Simulation summary

ScCuZn4 (Pmma) was studied in r2SCAN meta-GGA, where its mean atomic volume equals 15 Å³/atom.
ZrIr2Pt (P4/mmm) was studied in r2SCAN meta-GGA, where its unit-cell parameter a equals 4.003 Å, its c equals 3.921 Å, its density ρ equals 17.72 g/cm3 and its mean nearest-neighbour distance equals 2.802 Å.